| Compound | Space group | Theory | Result |
|---|---|---|---|
| ScCu2Ga2 | Immm | r2SCAN | ρλ product along the least favorable axis 17.5 ×10⁻¹⁶ Ω m² |
| V2CoNi6 | Fmmm | r2SCAN | ρλ product along the least favorable axis 31.6 ×10⁻¹⁶ Ω m² |
| CuInSeS | R3m | r2SCAN | ρλ product along the least favorable axis 179 ×10⁻¹⁶ Ω m² |
| ScMg4 | I4/mmm | r2SCAN | ρλ product along the least favorable axis 17.8 ×10⁻¹⁶ Ω m² |
| Pd5Cu2Au | I4/mmm | r2SCAN | ρλ product along the least favorable axis 8.84 ×10⁻¹⁶ Ω m² |
| Ca3Au2Ga4 | C2/m | r2SCAN | ρλ product along the least favorable axis 36.0 ×10⁻¹⁶ Ω m² |
| ZrNb2Ru3 | Cmmm | r2SCAN | ρλ product along the least favorable axis 15.6 ×10⁻¹⁶ Ω m²; spin polarization of the current 2 % |
| Nb5AlP2 | I4/mcm | r2SCAN | ρλ product along the least favorable axis 16.6 ×10⁻¹⁶ Ω m² |
| Y6PtTe3S2 | C2/m | r2SCAN+rVV10 | ρλ product along the least favorable axis 56.0 ×10⁻¹⁶ Ω m² |
| Ru5Rh4 | I4/mmm | r2SCAN | ρλ product along the least favorable axis 7.31 ×10⁻¹⁶ Ω m² |
| Sr6MgIn5 | Immm | r2SCAN | ρλ product along the least favorable axis 25.8 ×10⁻¹⁶ Ω m²; spin polarization of the current 7 % |
| CoRu3Ga4 | P4/mmm | r2SCAN | ρλ product along the least favorable axis 15.3 ×10⁻¹⁶ Ω m² |
| ScAg4 | I4/mmm | r2SCAN | ρλ product along the least favorable axis 16.1 ×10⁻¹⁶ Ω m² |
| Sc6N5 | C2/m | r2SCAN | ρλ product along the least favorable axis 29.3 ×10⁻¹⁶ Ω m² |
| W2NiPt8 | C2/m | r2SCAN | ρλ product along the least favorable axis 17.2 ×10⁻¹⁶ Ω m²; spin polarization of the current 4 % |
| Ba2MgPd3Sn4 | P-4m2 | r2SCAN | ρλ product along the least favorable axis 32.6 ×10⁻¹⁶ Ω m² |
| Y3CSe | C2/c | r2SCAN | ρλ product along the least favorable axis 89.8 ×10⁻¹⁶ Ω m²; spin polarization of the current -11 % |
| Mg2Pt3Si5 | Cmc2_1 | r2SCAN | ρλ product along the least favorable axis 59.1 ×10⁻¹⁶ Ω m² |
| Sr2NiIr3As4 | P-4m2 | r2SCAN | ρλ product along the least favorable axis 44.5 ×10⁻¹⁶ Ω m² |
| Sc3Pd2Zn4 | C2/m | r2SCAN | ρλ product along the least favorable axis 30.7 ×10⁻¹⁶ Ω m² |
| Cs3CeCu2Br9 | P-3m1 | r2SCAN+rVV10 | ρλ product along the least favorable axis 185 ×10⁻¹⁶ Ω m²; spin polarization of the current -100 % |
| Ta4V9 | R-3m | r2SCAN | ρλ product along the least favorable axis 22.4 ×10⁻¹⁶ Ω m²; spin polarization of the current -12 % |
| V4Ga2N | I4_1/amd | r2SCAN | ρλ product along the least favorable axis 49.1 ×10⁻¹⁶ Ω m²; spin polarization of the current -4 % |
| HfGa2Al6 | C2/m | r2SCAN | ρλ product along the least favorable axis 17.0 ×10⁻¹⁶ Ω m² |